r2SCAN+rVV10 gives Ni2SbTe in P-6m2 a conventional cell volume of 70.08 Å³, a number of atoms in the cell of 4 and a volume per atom of 17.52 Å³.

LDA gives NiCuAl₂ in Imm2 a conventional cell volume (8 atoms) of 97.42 Å³ and a volume per atom of 12.18 Å³.

PBEsol gives WNi₃ in P4/mmm a conventional cell volume of 46.89 Å³, a number of formula units Z of 1 and a volume per atom of 11.72 Å³.

HSEsol predicts that LiCuGa2SeS3 in P1 has a conventional cell volume of 156.2 Å³ and a number of atoms in the cell of 8.

r2SCAN+rVV10 predicts that Li3ScTiV3Co5Ge5 in Cm has a conventional cell volume (Z = 2) of 454.7 Å³ and a volume per atom of 12.63 Å³.

r2SCAN gives Be₄Al₅B₁₁O₂₈ in P1 a conventional cell volume (48 atoms) of 397.9 Å³ and a volume per atom of 8.290 Å³.

r2SCAN gives SrHfPtAu2 in P3m1 a conventional cell volume (Z = 15) of 1699 Å³ and a volume per atom of 22.65 Å³.

r2SCAN+SOC gives Mg₂Pb₂Se₃Te in Cm a conventional cell volume of 431.9 Å³ and a number of atoms in the cell of 16.

PET-OMAD-S (machine-learned potential) predicts that InB₂ in P6/mmm has a conventional cell volume of 36.53 Å³ and a number of atoms in the cell of 3.

LDA gives InGa₂P₂As in I4̄m2 a conventional cell volume of 267.2 Å³ and a number of formula units Z of 2.

HSE06+D3 gives K₂FeGe₃Se₈ in P2₁ (remark: D3 may have made this false) a conventional cell volume (Z = 4) of 1522 Å³.

LDA gives RuZr in R-3m a conventional cell volume (hexagonal axes) of 99.19 Å³, a number of atoms in the cell of 6 and a volume per atom of 16.53 Å³.

SOGGA11 gives ZrRh₂Li in P4/mmm a conventional cell volume of 59.62 Å³ and a number of atoms in the cell of 4.

SCAN+rVV10 gives V3Se2 in I4/mmm a conventional cell volume of 166.2 Å³, a number of atoms in the cell of 10 and a volume per atom of 16.62 Å³.

HSE06+D3 predicts that InGaCl₆ in C2 has a conventional cell volume of 412.1 Å³ and a number of formula units Z of 2.

PBE gives Sr₃NBi in Pm3̄m a conventional cell volume of 145.3 Å³ and a number of formula units Z of 1.

PET-OMat-S (machine-learned potential) predicts that Sc₄InBAs₆ in P3m1 has a conventional cell volume (Z = 1) of 298.4 Å³.

PBEsol gives RePd₅Ge in P4/mmm a conventional cell volume of 105.9 Å³ and a number of formula units Z of 1.

AM05 gives MgNbPt₂ in P4/mmm a conventional cell volume (Z = 1) of 62.44 Å³.

r2SCAN gives RbCuO in Cmcm a conventional cell volume (12 atoms) of 282.0 Å³.

r2SCAN+rVV10 gives Rb₂AgInSb₂ in Ibam a conventional cell volume of 795.1 Å³, a number of atoms in the cell of 24 and a volume per atom of 33.13 Å³.

PBE gives MnAlSn in P4/nmm a conventional cell volume (6 atoms) of 105.8 Å³ and a volume per atom of 17.63 Å³.

r2SCAN gives CuAgBiO₄ in P1̄ (remark: doubtful) a conventional cell volume of 174.3 Å³, a number of formula units Z of 2 and a volume per atom of 12.45 Å³.

PBEsol predicts that Ag₄Cd₂SiGeSe₄Te₄ in C2 has a conventional cell volume of 899.2 Å³, a number of atoms in the cell of 32 and a volume per atom of 28.10 Å³.

r2SCAN predicts that K₂SnGeBr₆ in R3 (remark: doubtful: this method may have relaxed the cell to another structure than the given one) has a conventional cell volume (hexagonal axes) of 1140 Å³ and a number of formula units Z of 3.

r2SCAN gives wurtzite BN a conventional cell volume of 23.58 Å³ and a number of formula units Z of 2.

PET-MAD-S 1.6+D3(BJ) (machine-learned potential) gives Li8TiO6 in R-3 a conventional cell volume (hexagonal axes, Z = 3) of 358.2 Å³.

PBE gives BaCuF₂ in Fm3̄m a conventional cell volume (Z = 4) of 283.8 Å³.

PET-OMat-S (machine-learned potential) predicts that CoRh6Ag in P4/mmm (remark: not the ground state) has a conventional cell volume (Z = 1) of 113.4 Å³ and a volume per atom of 14.17 Å³.

HSEsol predicts that Cs₂Pt₃Se₄ in Fmmm has a conventional cell volume of 1038 Å³ and a number of atoms in the cell of 36.

MACE-MPA-0 (machine-learned potential) gives Sr₂PbO₄ in P2₁/m a conventional cell volume (Z = 2) of 273.6 Å³.

r2SCAN gives IrP₂O₇ in P1̄ a conventional cell volume (20 atoms) of 252.2 Å³.